First-principles data

Q: What does DFT-r2SCAN give for Ta3GaSi [Cmmm]?
A: The energy above the convex hull is 22 meV per atom, the E_coh is 6.80 eV per atom, the density of states at the Fermi level is 0.29 per eV per atom, the band-structure Sommerfeld coefficient γ_band is 3.40 mJ/(mol K²), the ρ_calc is 13.3 g/cm^3 and the formation energy per atom including spin-orbit coupling is -0.533 eV per atom.

Task: estimate the DFT-r2SCAN result for Ca2AuGa3Al4 [P-4m2].
Answer: energy above the convex hull 56 meV per atom, E_coh 3.50 eV per atom, density of states at the Fermi level 0.21 per eV per atom, band-structure Sommerfeld coefficient γ_band 5.0 mJ/(mol K²), ρ_calc 4.97 g/cm^3 and formation energy per atom including spin-orbit coupling -0.462 eV per atom

Task: estimate the DFT-r2SCAN result for L12 ScIr3 [Pm-3m].
Answer: energy above the convex hull 6 meV per atom, E_coh 7.01 eV per atom, density of states at the Fermi level 1.07 per eV per atom, band-structure Sommerfeld coefficient γ_band 10.12 mJ/(mol K²), ρ_calc 17.16 g/cm^3 and formation energy per atom including spin-orbit coupling -0.653 eV per atom

Q: What does DFT-r2SCAN give for Ba2PtSi [Amm2]?
A: The energy above the convex hull is 79 meV per atom, the E_coh is 4.36 eV per atom, the density of states at the Fermi level is 0.48 per eV per atom, the band-structure Sommerfeld coefficient γ_band is 4.52 mJ/(mol K²), the ρ_calc is 6.58 g/cm^3 and the formation energy per atom including spin-orbit coupling is -0.741 eV per atom.

Q: What does r2SCAN+rVV10 give for RbCeCuBr6 [P-1]?
A: The energy above the convex hull is 83 meV per atom, the E_coh is 3.52 eV per atom, the density of states at the Fermi level is 1.06 per eV per atom, the band-structure Sommerfeld coefficient γ_band is 22.41 mJ/(mol K²) and the ρ_calc is 3.97 g/cm^3.

Q: What does DFT-r2SCAN give for MgRu5Si4 [P4/mmm]?
A: The energy above the convex hull is 37 meV per atom, the E_coh is 5.76 eV per atom, the density of states at the Fermi level is 0.34 per eV per atom, the band-structure Sommerfeld coefficient γ_band is 8.0 mJ/(mol K²) and the ρ_calc is 8.30 g/cm^3.

Q: What does DFT-r2SCAN give for Sc4GaSbN [Cmcm]?
A: The energy above the convex hull is 71 meV per atom, the E_coh is 4.92 eV per atom, the density of states at the Fermi level is 0.57 per eV per atom, the band-structure Sommerfeld coefficient γ_band is 9.38 mJ/(mol K²), the ρ_calc is 4.70 g/cm^3 and the formation energy per atom including spin-orbit coupling is -1.169 eV per atom.

Q: What does DFT-r2SCAN give for PtGeSb [P2_1/c]?
A: The energy above the convex hull is 0.0 meV per atom, the E_coh is 4.50 eV per atom, the density of states at the Fermi level is 0.019 per eV per atom, the band-structure Sommerfeld coefficient γ_band is 0.12 mJ/(mol K²), the ρ_calc is 10.48 g/cm^3 and the formation energy per atom including spin-orbit coupling is -0.451 eV per atom.

Task: estimate the DFT-r2SCAN result for Y3NiAl3Sn2 [P-62m].
Answer: energy above the convex hull 52 meV per atom, E_coh 4.50 eV per atom, density of states at the Fermi level 0.53 per eV per atom, band-structure Sommerfeld coefficient γ_band 11.25 mJ/(mol K²), ρ_calc 5.53 g/cm^3 and formation energy per atom including spin-orbit coupling -0.686 eV per atom

Q: What does DFT-r2SCAN give for Ba2Pd6SnP [R-3m]?
A: The energy above the convex hull is 9 meV per atom, the E_coh is 4.28 eV per atom, the density of states at the Fermi level is 0.42 per eV per atom, the band-structure Sommerfeld coefficient γ_band is 10.0 mJ/(mol K²), the ρ_calc is 7.95 g/cm^3 and the formation energy per atom including spin-orbit coupling is -0.739 eV per atom.

Task: estimate the DFT-r2SCAN result for MgCuIn2 [P4mm].
Answer: energy above the convex hull 116 meV per atom, E_coh 2.60 eV per atom, density of states at the Fermi level 0.41 per eV per atom, band-structure Sommerfeld coefficient γ_band 3.92 mJ/(mol K²) and ρ_calc 6.49 g/cm^3

Q: What does DFT-r2SCAN give for CePtIn4 [Cmcm]?
A: The energy above the convex hull is 2 meV per atom, the E_coh is 3.86 eV per atom, the density of states at the Fermi level is 0.36 per eV per atom, the band-structure Sommerfeld coefficient γ_band is 5.04 mJ/(mol K²), the ρ_calc is 9.23 g/cm^3 and the formation energy per atom including spin-orbit coupling is -0.649 eV per atom.

Q: What does DFT-r2SCAN give for Co3Au2Ga8 [Cmmm]?
A: The energy above the convex hull is 40 meV per atom, the E_coh is 3.53 eV per atom, the density of states at the Fermi level is 0.34 per eV per atom, the band-structure Sommerfeld coefficient γ_band is 10.5 mJ/(mol K²), the ρ_calc is 9.30 g/cm^3 and the formation energy per atom including spin-orbit coupling is -0.178 eV per atom.

Task: estimate the DFT-r2SCAN result for BaRuIrGe2 [I-4m2].
Answer: energy above the convex hull 0.0 meV per atom, E_coh 5.27 eV per atom, density of states at the Fermi level 0.37 per eV per atom, band-structure Sommerfeld coefficient γ_band 4.35 mJ/(mol K²), ρ_calc 9.09 g/cm^3 and formation energy per atom including spin-orbit coupling -0.616 eV per atom

Task: estimate the DFT-r2SCAN result for La3Au4Zn4 [Immm].
Answer: energy above the convex hull 4 meV per atom, E_coh 3.53 eV per atom, density of states at the Fermi level 0.67 per eV per atom, band-structure Sommerfeld coefficient γ_band 17.3 mJ/(mol K²), ρ_calc 10.21 g/cm^3 and formation energy per atom including spin-orbit coupling -0.708 eV per atom

Task: estimate the r2SCAN+rVV10 result for Ag2Sb3Te3Se2 [I4/mmm].
Answer: energy above the convex hull 93 meV per atom, E_coh 2.84 eV per atom, density of states at the Fermi level 0.30 per eV per atom, band-structure Sommerfeld coefficient γ_band 7.2 mJ/(mol K²), ρ_calc 6.46 g/cm^3 and formation energy per atom including spin-orbit coupling -0.072 eV per atom

Q: What does DFT-r2SCAN give for V5Cr4 [I4/mmm]?
A: The energy above the convex hull is 37 meV per atom, the E_coh is 4.11 eV per atom, the density of states at the Fermi level is 0.89 per eV per atom, the band-structure Sommerfeld coefficient γ_band is 18.99 mJ/(mol K²) and the ρ_calc is 6.79 g/cm^3.

Q: What does DFT-r2SCAN give for Co4NiIn5 [P4/mmm]?
A: The energy above the convex hull is 183 meV per atom, the E_coh is 3.44 eV per atom, the density of states at the Fermi level is 0.50 per eV per atom, the band-structure Sommerfeld coefficient γ_band is 11.8 mJ/(mol K²) and the ρ_calc is 9.51 g/cm^3.

Q: What does DFT-r2SCAN give for Y8P3NTe4 [R-3m]?
A: The energy above the convex hull is 88 meV per atom, the E_coh is 5.28 eV per atom, the density of states at the Fermi level is 0.36 per eV per atom, the band-structure Sommerfeld coefficient γ_band is 13.6 mJ/(mol K²), the ρ_calc is 5.57 g/cm^3 and the formation energy per atom including spin-orbit coupling is -1.712 eV per atom.

Task: estimate the DFT-r2SCAN result for TiPt4In [Cmcm].
Answer: energy above the convex hull 54 meV per atom, E_coh 5.74 eV per atom, density of states at the Fermi level 0.45 per eV per atom, band-structure Sommerfeld coefficient γ_band 6.42 mJ/(mol K²), ρ_calc 15.49 g/cm^3 and formation energy per atom including spin-orbit coupling -0.746 eV per atom

Task: estimate the DFT-r2SCAN result for SrAu6Si2 [P4/mmm].
Answer: energy above the convex hull 19 meV per atom, E_coh 3.84 eV per atom, density of states at the Fermi level 0.26 per eV per atom, band-structure Sommerfeld coefficient γ_band 5.40 mJ/(mol K²), ρ_calc 12.94 g/cm^3 and formation energy per atom including spin-orbit coupling -0.329 eV per atom

Task: estimate the DFT-r2SCAN result for MgAlGe [Pnma].
Answer: energy above the convex hull 110 meV per atom, E_coh 3.14 eV per atom, density of states at the Fermi level 0.24 per eV per atom, band-structure Sommerfeld coefficient γ_band 1.68 mJ/(mol K²) and ρ_calc 3.73 g/cm^3

Task: estimate the DFT-r2SCAN result for LaRh6Sb4 [P-6m2].
Answer: energy above the convex hull 0.0 meV per atom, E_coh 4.91 eV per atom, density of states at the Fermi level 0.52 per eV per atom, band-structure Sommerfeld coefficient γ_band 13.5 mJ/(mol K²), ρ_calc 10.17 g/cm^3 and formation energy per atom including spin-orbit coupling -0.655 eV per atom

Task: estimate the DFT-r2SCAN result for Ca2Pt2Ge [Fdd2].
Answer: energy above the convex hull 10 meV per atom, E_coh 4.90 eV per atom, density of states at the Fermi level 0.35 per eV per atom, band-structure Sommerfeld coefficient γ_band 4.10 mJ/(mol K²), ρ_calc 8.45 g/cm^3 and formation energy per atom including spin-orbit coupling -0.997 eV per atom